Simulation summary

Within DFT (LDA), Ca2IrCuN2 [Pmmm] is found to have a calculated VBM–CBM gap of 0.0 eV.
Within DFT-HSE06, Zr3N4 [I4132] is found to have a calculated VBM–CBM gap of 1.1 eV. In experiments on Zr3N4 (phase not stated), the band gap is 2.2 eV (approximate value).
Within DFT-HSE06, monoclinic Mo₃Cs₂O₁₀ [C2/c] is found to have a calculated VBM–CBM gap of 4.9 eV.
trigonal MoNbSe₃Te [P3m1] was studied in rVV10, where its calculated VBM–CBM gap equals 0.0 eV.
monoclinic Li₂WO₆Te [P2₁/c] was studied in DFT-HSE06, where its calculated VBM–CBM gap equals 4.9 eV.
Within DFT-HSE06, Y2Ir2Si2C [C2/m] is found to have a calculated VBM–CBM gap of 0.0 eV.
tetragonal Gd₂Sr₂Ge₂O [I4/mmm] was studied in DFT-HSE06, where its calculated VBM–CBM gap equals 0.0 eV.
The (010) surface of orthorhombic Mo₃Nb₂Ti [Cmm2] (4.5 Å film) was studied in r2SCAN+D3(BJ)-ATM, where its calculated VBM–CBM gap equals 0.0 eV.
Within HISS, Hf2Zr2CN3 [P3m1] is found to have a calculated VBM–CBM gap of 0.0 eV.
Within DFT-r2SCAN, orthorhombic divanadium carbide (V₂C) [Pnma] is found to have a calculated VBM–CBM gap of 0.0 eV. In experiments on VC0.5 (alloy, orthorhombic, Pbcn), the band gap is 0 eV (a metal, no gap).
monoclinic AlInCl₆ [C2] (+1% uniaxial strain along [100]) was studied in DD-PBE0, where its calculated VBM–CBM gap equals 6.6 eV.
Zn4Hf3SnO12 [P-1] was studied in TASK, where its calculated VBM–CBM gap equals 4.3 eV.
cubic InIr₂Ta [Fm3̄m] was studied in DFT-HSE06, where its calculated VBM–CBM gap equals 0.0 eV.
monoclinic V₃BiBa₂O₁₁ [P2₁/c] was studied in DFT-HSE06, where its calculated VBM–CBM gap equals 4.5 eV.
tetragonal Al₅Ni₂Y [I4/mmm] was studied in DFT-r2SCAN, where its calculated VBM–CBM gap equals 0.0 eV.
monoclinic Al₂NiCo₃ [Cm] (-1.6% biaxial strain in the (100) plane) was studied in DFT-HSE06, where its calculated VBM–CBM gap equals 0.0 eV.